DFT results

PBEsol gives PbMg2H6 (space group P4/mmm) a lowest q = 0 optical phonon frequency ν$_{opt}$ (minus sign if imaginary) of -143.4 cm⁻¹, an ε$_{∞}$ (isotropic average) of 6.053, a directionally averaged long-wavelength refractive index of 2.460 and a refractive index difference n$_{e}$ − n$_{o}$ of -0.488. r2SCAN predicts that Pt$_{5}$CuP (platinum copper phosphide) (space group P4/mmm, no. 123) (remark: metallic, and in good metals electrons carry most of the heat) has a bulk-to-shear modulus ratio of 3.27, a longitudinal sound velocity of 4.40 km/s, a shear sound velocity of 2.05 km/s, an average sound velocity of 2.31 km/s, a Debye characteristic temperature of 280 K and a minimum phonon thermal conductivity of 0.78 W/m-K. r2SCAN with spin–orbit coupling gives GaVO4 (space group Pnc2) a r2SCAN band gap with spin-orbit coupling of 2.30 eV. r2SCAN predicts that the Sc-Zn-Sn compound Sc$_{6}$Zn$_{5}$Sn (space group Cmmm, no. 65) has an interband imaginary permittivity ε″ at 0.5 eV of 23, an interband imaginary permittivity ε″ at 0.75 eV of 7.3, an interband imaginary permittivity ε″ at 1 eV of 11, an interband imaginary permittivity ε″ at 1.25 eV of 23, an interband imaginary permittivity ε″ at 1.5 eV of 27 and an interband imaginary permittivity ε″ at 2 eV of 21. r2SCAN gives Sc$_{4}$Ti$_{2}$Si$_{3}$C$_{3}$ (space group C2/c, no. 15) a Drude plasma frequency of 2.36 eV, a √⟨v_F²⟩ of 2.44 ×10⁵ m/s, an interconnect figure of merit ρλ of 24.1 ×10⁻¹⁶ Ω m², a lowest plasma frequency ω$_{p}$ of 1.02 eV, a largest principal plasma frequency of 2.82 eV and a best-axis ρλ of 17.3 ×10⁻¹⁶ Ω m². r2SCAN gives the Ba-Ga-Sn compound Ba$_{4}$Ga$_{3}$Sn (space group Pmm2, no. 25) a Ba 5d contribution to N(E$_{F}$) in states per eV per Ba atom of 0.58, a Ga 4s contribution to N(E$_{F}$) in states per eV per Ga atom of 0.019, a Ga 4p contribution to N(E$_{F}$) in states per eV per Ga atom of 0.66, a Sn 5s contribution to N(E$_{F}$) in states per eV per Sn atom of 0.007 and a Sn 5p contribution to N(E$_{F}$) in states per eV per Sn atom of 0.20. HSE06 with spin–orbit coupling predicts that Cu3TaTe2Se2 (space group Cmm2) has an undoped thermopower at 900 K with ∇T along a of 458 μV/K, a thermoelectric power of the undoped crystal parallel to the b axis at 900 K of 366 μV/K and an undoped c-axis Seebeck coefficient at 900 K of 377 μV/K. r2SCAN+rVV10 gives Sr2La4Bi3O2 (space group I4/mmm) a Sr 4d contribution to N(E$_{F}$) in states per eV per Sr atom of 0.056, a La 5d contribution to N(E$_{F}$) in states per eV per La atom of 0.64, a La 4f contribution to N(E$_{F}$) in states per eV per La atom of 0.075, a Bi 6s contribution to N(E$_{F}$) in states per eV per Bi atom of 0.001, a Bi 6p contribution to N(E$_{F}$) in states per eV per Bi atom of 0.031 and an O 2p contribution to N(E$_{F}$) in states per eV per O atom of 0.024.